Simulation summary

We ran HSE06 on TiAu5 (P-62m, No. 189) and found that its lowest Γ-point phonon frequency excluding acoustic modes (imaginary reported as negative) is 52.08 cm-1.

We ran r²SCAN+U+rVV10 on the (0 1 0) surface of CoAuF6 (P-1, No. 2) (top layer F, then F and F, from the bulk band edges) and found that its surface EA is 7.41 eV.

When the random-alloy phase of NiSi1−xGex (x = 0.5) (Pnma, No. 62) is calculated with r2SCAN, the E_form is -0.36 eV per atom.

We ran r²SCAN+U shifted to the HSE06 gap on glaserite-type Na3Fe(PO4)2 and found that its direct absorption onset at α = 1 μm⁻¹ is 3.87 eV, its calculated absorption onset relative to the band gap is 0.03 eV, its direct absorption onset at α = 10 μm⁻¹ is 3.99 eV, its α_dir(589 nm) is 0.00 per μm and its maximum theoretical PV efficiency for a 0.5-micrometer-thick absorber (direct absorption only) is 0.1 %.

When W2Se (C2/m) is calculated with OFR2, the mean density of states in a window of roughly ±0.4 eV centred on EF is 0.591 states/eV per atom.

We ran r²SCAN+rVV10 on Sr2NiRh (R3m, No. 160) and found that its incompressibility is 28 GPa.

When Te3Cl2 (P2_1/c, No. 14) is calculated with r²SCAN+rVV10 shifted to the HSE06 gap, the refractive index in the long-wavelength limit is 3.11, the ε_inf is 9.67, the refractive index at 589 nm is 4.81, the long-wavelength birefringence is 0.829, the birefringence at a wavelength of 589 nm is 2.875 and the direct absorption onset at α = 1 μm⁻¹ is 1.99 eV. In the lab, it shows an electronic permittivity of 6.

We ran r2SCAN on Ti4VGe3 (I4/mcm, No. 140) and found that its E_form is -0.69 eV per atom.

When Ru2OsAl6 (C222, No. 21) is calculated with HSE06, the mean atomic volume is 13.7 A^3/atom.

We ran r2SCAN on Cd substituting for Bi in MgCu4Bi (F-43m) (1 in 4) and found that its mean density of states in a window of roughly ±0.4 eV centred on EF is 0.218 states/eV per atom.

We ran r²SCAN+D3(BJ) on GeBi6Te10 (R-3m) and found that its hole effective mass (harmonic mean over directions) is 0.169 m_0.

We ran PBEsol on BaSrAlNbO6 (F-43m, No. 216) and found that its modulus of rigidity (Hill average) is 108.4 GPa, its modulus of elasticity (Hill average) is 270.0 GPa, its Γ-point frequency of the computational cell's topmost phonon branch is 794.2 cm-1, its ν (Hill average) is 0.246, its isotropic aggregate VP is 7.309 km s⁻¹ and its speed of sound (shear waves, polycrystal) is 4.245 km s⁻¹.

We ran r2SCAN on AlH3 (R-3c) and found that its CBM effective mass is 0.33 m_0.

When a Sb vacancy in Pa3Rh3Sb4 (I-43d, No. 220) (in the growth regime where the defect forms most readily) is calculated with r²SCAN with HSE06 band edges, the formation energy (charge +3, Fermi level at VBM) is 1.76 eV, the formation energy (charge +2, Fermi level at VBM) is 1.54 eV and the formation energy (charge +1, Fermi level at VBM) is 1.93 eV.

We ran r²SCAN shifted to the HSE06 gap + SOC on LiTlAl2Br8 (P-3, No. 147) and found that its refractive index in the long-wavelength limit is 1.87, its ε_inf is 3.51, its refractive index at 589 nm is 1.92, its long-wavelength birefringence is 0.010, its birefringence at a wavelength of 589 nm is 0.012 and its Abbe number (νd) is 28.

When Sr-site Y in SrLaMgTaO6 (Pc, No. 7) is calculated with HSE06 (remark: further charges may be stable), the (+/0) charge transition level above the VBM is 5.16 eV and the (+/0) charge transition level below the CBM is 0.64 eV.

When Sr3PbH2 (Cmcm) is calculated with r²SCAN+rVV10, the mean Bader atomic volume of strontium is 22.6 Å³, the mean Bader atomic volume of lead is 69.3 Å³ and the mean Bader atomic volume of hydrogen is 12.6 Å³.

We ran r²SCAN+U shifted to the HSE06 gap on CrB2O4 (C2/c, No. 15) and found that its direct absorption onset at α = 1 μm⁻¹ is 3.53 eV, its calculated absorption onset relative to the band gap is 0.24 eV, its direct absorption onset at α = 10 μm⁻¹ is 6.82 eV, its α_dir(589 nm) is 0.00 per μm and its maximum theoretical PV efficiency for a 0.5-micrometer-thick absorber (direct absorption only) is 1.1 %.

When Ag3NbS4 (P-43m) is calculated with r²SCAN+rVV10, the E_above_hull is 41 meV atom⁻¹, the atomization energy per atom is 4.08 eV per atom and the density ρ is 4.21 g/cm³.

We ran PBEsol on CaAl2Sb2O7 (R-3, No. 148) (temperature: 300) and found that its largest eigenvalue of the κl tensor at 300 K (Peierls–Boltzmann equation, DFT-PBEsol) is 4.29 W m⁻¹ K⁻¹, its average κL at 300 K without isotope scattering (PBEsol, phonon BTE) is 3.73 W m⁻¹ K⁻¹, its τ_4ph⁻¹/τ_tot⁻¹ of heat-carrying modes (300 K, BTE, PBEsol) is 16.8 %, its thermal-conductivity-weighted median phonon mean free path Λ50 at 300 K (Boltzmann transport, PBEsol) is 36.3 nm, its κ_lat (a axis, 300 K, PBEsol BTE) is 4.29 W m⁻¹ K⁻¹ and its lattice thermal conductivity along the b axis at 300 K from the Boltzmann transport equation with PBEsol is 4.29 W m⁻¹ K⁻¹.

When non-crystalline Ge10.4Si9.1B7.7P6.4O66.4 is calculated with r²SCAN+rVV10 (remark: a learned potential made the glass; the cells have voids), the cv (harmonic, 500 K) is 0.831 J/(g K) and the cv (harmonic, 600 K) is 0.885 J/(g K).

When Ba2CuIrO6 (I4/m, No. 87) is calculated with HSE06, the calculated minimum direct band gap is 1.88 eV.

We ran r2SCAN on PoO2 (Fm-3m, No. 225) and found that its averaged LO-phonon energy ELO is 64 meV.

We ran r2SCAN on AgBiMo2O8 (I-4, No. 82) and found that its dν/dP of the highest-wavenumber mode is 1.4 cm-1/GPa, its Grüneisen constant of the highest-frequency vibration is 0.15, its lowest Grüneisen parameter among modes from 50 cm-1 upward is -0.93 and its incompressibility is 89 GPa.

When Ti2NbPd (P4/mmm, No. 123) is calculated with r2SCAN, the E_form is -0.32 eV per atom.

When LiSb3O4I2 (Amm2, No. 38) is calculated with r2SCAN, the density of states effective mass for electrons is 0.70 m_0, the effective conduction band density of states (300 K) is 1.5e+19 per cm³, the energy of the next conduction band above the lowest one is 0.03 eV, the hole effective mass is 0.83 m_0, the density of states effective mass of holes is 2.3 m_0 and the 300 K effective density of valence-band states NV is 8.6e+19 per cm³.

We ran SOGGA on Cu2SnBi (P-3m1, No. 164) (remark: doubtful: it includes the strain energy of another functional's geometry) and found that its E_form is 0.01 eV per atom.

We ran r²SCAN+rVV10 on SrRhBi2 (Immm, No. 71) and found that its magnetic moment per atom is 0.00 μB per atom.

We ran Boltzmann equation in PET-MAD, on a structure that the potential relaxed and DFT didn't on MgV2O6 (C2/m, No. 12) (temperature: 300) and found that its mean phonon thermal conductivity κph at 300 K from the Peierls-Boltzmann equation with a learned interatomic potential is 4.54 W m⁻¹ K⁻¹, its κL along the highest-κL direction (BTE, MLIP, 300 K) is 6.19 W m⁻¹ K⁻¹, its lattice thermal conductivity along the least conductive direction at 300 K (BTE, machine-learned potential) is 3.12 W m⁻¹ K⁻¹, its max/min LTC anisotropy at 300 K (MLIP-BTE) is 1.98, its mean phonon thermal conductivity κph at 300 K for isotopically pure material (Boltzmann transport, machine-learned force field) is 4.56 W m⁻¹ K⁻¹ and its mean ratio of phonon linewidth to phonon frequency at 300 K from the Boltzmann equation with MLIP force constants is 3.82 %.

We ran r2SCAN on NaPu(PO4)2 (C2/m, No. 12) and found that its E_above_hull is 86 meV atom⁻¹, its atomization energy per atom is 5.36 eV per atom, its density ρ is 4.39 g/cm³ and its formation energy per atom including spin-orbit coupling is -2.574 eV per atom.

When In2Se5 (I4/m, No. 87) is calculated with PBEsol, the CBM effective mass is 0.18 m_0.

When ZrCu2Ga (Fm-3m, No. 225) (-0.75% axial strain in the [111] direction) is calculated with HSE06, the calculated electronic band gap is 0.00 eV.